formula, space group, functional, remark, result
orthorhombic Cu2 Lu2 Pb1 Sr1 Te6, "Amm2, no. 38", HSE, -, unit cell volume 694.0 Å³; number of formula units Z 2
orthorhombic Ga5 P3 Se3, "Pmm2, no. 25", GGA-PBEsol, -, unit cell volume 242.1 Å³; number of atoms in the cell 11
tetragonal Co6 Ni1 Pt1, "P4/mmm, no. 123", GGA-PBEsol, -, unit cell volume 89.14 Å³; number of atoms in the cell 8
trigonal Cd1 Pb2 Te3, "P-3m1, no. 164", r²SCAN+rVV10, -, unit cell volume (6 atoms) 191.2 Å³
Co2Pt4AuNi, P4mm, PET-OMat-S (machine-learned potential), -, unit cell volume 114.1 Å³; number of formula units Z 1; volume per atom 14.26 Å³
cubic Pt7 Zn1, "Fm-3m, no. 225", HSE, -, unit cell volume (32 atoms) 477.9 Å³
tetragonal Co1 Fe4 Mn4, "I4/mmm, no. 139", MEAM (force field), -, unit cell volume 212.3 Å³; number of atoms in the cell 18
tetragonal Co3 In2 W1, "P4/mmm, no. 123", AM05, -, unit cell volume (Z = 1) 82.88 Å³
K2Cu2AuI6, C2/m, r²SCAN+rVV10, -, unit cell volume 781.7 Å³; number of atoms in the cell 22
cubic PrB6 (praseodymium hexaboride), "Pm-3m, no. 221", GGA-PBEsol, not the ground state, unit cell volume 68.94 Å³; number of formula units Z 1
Ag2TeI4, I4/m, r²SCAN+rVV10, -, unit cell volume 490.0 Å³; number of atoms in the cell 14
NaBaPaO4, Imma, r²SCAN, -, unit cell volume (28 atoms) 514.4 Å³
tetragonal B1 Y3, "I4/mmm, no. 139", r²SCAN, -, unit cell volume 217.0 Å³; number of atoms in the cell 8
rhombohedral Al1 Bi1 Se3, "R3m, no. 160", r²SCAN+rVV10, -, "unit cell volume (hexagonal axes, 15 atoms) 375.1 Å³; volume per atom 25.01 Å³"
monoclinic Au3 Cs2 Sb3, "C2, no. 5", r²SCAN+rVV10, -, unit cell volume (16 atoms) 539.0 Å³
monoclinic Cl2 Eu1 I4 Sr2, "C2/c, no. 15", GGA-PBE, -, unit cell volume (36 atoms) 1765 Å³; volume per atom 49.02 Å³
Ge2SbAsSe2, P3m1, r²SCAN, -, unit cell volume 153.3 Å³; number of formula units Z 1
monoclinic Au1 Cr1 O2, "C2/m, no. 12", LDA, -, unit cell volume (8 atoms) 89.02 Å³; volume per atom 11.13 Å³
orthorhombic HfO2 (hafnia), "Pca21, no. 29", SevenNet-l3i5 (machine-learned potential), -, unit cell volume (Z = 4) 135.3 Å³
RbPCl6, R-3m, r²SCAN+rVV10, -, "unit cell volume (hexagonal axes, 24 atoms) 649.2 Å³"
double perovskite barium zinc tungstate, -, r²SCAN0, -, unit cell volume (40 atoms) 528.4 Å³
TiTaAl2, Amm2, SevenNet-l3i5 (machine-learned potential), -, unit cell volume (Z = 6) 398.2 Å³; volume per atom 16.59 Å³
tetragonal Se1 Ta2, "P4/nmm, no. 129", r²SCAN, -, unit cell volume 117.1 Å³; number of atoms in the cell 6
MnV2O5, Cmcm, r²SCAN+U, -, unit cell volume (Z = 4) 365.8 Å³
GeSn3O8, P2/m, GGA-PBEsol, -, unit cell volume 137.7 Å³; number of atoms in the cell 12
Ni3Si7, Im-3m, r²SCAN, -, unit cell volume 520.8 Å³; number of atoms in the cell 40
orthorhombic As2 Cs2 Pt1, "Cmcm, no. 63", GGA-PBEsol, -, unit cell volume 658.6 Å³; number of formula units Z 4; volume per atom 32.93 Å³
K2ScCrO4, P2/m, r²SCAN+U, -, unit cell volume (Z = 1) 102.6 Å³
NaY2AgSe4, P2/m, SevenNet-l3i5 (machine-learned potential), -, unit cell volume 202.2 Å³; number of atoms in the cell 8
trigonal Al3 As1 B1 Sb3, "P3m1, no. 156", PET-OMat-S (machine-learned potential), -, unit cell volume 209.6 Å³; number of formula units Z 1; volume per atom 26.20 Å³
rhombohedral Ca1 Co1 Ga4 Pd2, "R-3m, no. 166", GGA-PBEsol, -, "unit cell volume (hexagonal axes, Z = 3) 397.1 Å³; volume per atom 16.55 Å³"
rock-salt lanthanum phosphide, "Fm-3m, no. 225", r²SCAN+rVV10, -, unit cell volume 221.4 Å³; number of atoms in the cell 8